DFT results

V₂Ni₂O₇ (C2/c), constrained to the Zn₂V₂O₇ lattice / PBEsol / largest spin moment on one atom 1.499 μB
TiV3Mo3 (P-1) / r²SCAN / states at the Fermi level 0.99 per eV per atom
NiCs₂ICl₆ (I4/mmm) / r2SCAN+U+rVV10 / nearest neighbours (Ni–Cl) 2.26 Å / nearest neighbours (I–Cl) 2.51 Å / nearest neighbours (Cs–Cl) 3.78 Å
CrNi2Ir (P4/mmm) / r²SCAN / mean Bader charge (Cr) 0.97 e / mean Bader charge (Ni) -0.05 e / mean Bader charge (Ir) -0.87 e
KCl(110) (Fm3̄m) deposited on GeO₂(101̄1) (P3₁21) / r2SCAN+rVV10 with HSE06 band edges / valence offset (film less substrate) 0.915 eV / conduction offset (film less substrate) 2.08 eV
C₁₀H₆Te₂ (P1̄) / HSE06 / theoretical least direct gap 2.72 eV / theoretical band gap with spin-orbit coupling 2.61 eV / theoretical least direct gap with spin-orbit coupling 2.72 eV
Ba3SrS4 (Cmmm), holes / r2SCAN + SOC / Seebeck coefficient at 300 K (doping 1e+18 per cm³) 600 μV/K / Seebeck coefficient at 300 K (doping 1e+19 per cm³) 404 μV/K / Seebeck coefficient at 300 K (doping 1e+20 per cm³) 226 μV/K / Seebeck coefficient at 300 K (doping 1e+21 per cm³) 107 μV/K
Na3Mg2PaTe6 (C2/m) / r2SCAN+rVV10 shifted to the HSE06 gap / refractive index at 589 nm (perpendicular to the ab plane) 2.78 / refractive index at 589 nm (along b) 3.12 / refractive index at 589 nm (along a) 3.12
UAcK₂S₄ (P2/m) / r2SCAN+rVV10 / net moment 0.38 μB per atom
4H-SiC channel with an a-Ba₂In₂O₅ dielectric / r2SCAN with hybrid band edges (remark: a learned potential made the glass) / hole barrier 1.865 eV
Os₃Pu₂Si (R3̄m) / r²SCAN / magnetisation 0.89 T / spin polarisation at Fermi level 60 %
PaCr₂Li₂O₇ (Cm) / r2SCAN+U / electron mass (at 3° from [101]) 2.7 m_e / electron mass (along b) 3.2 m_e / electron mass (at 22° from [10−1]) 10 m_e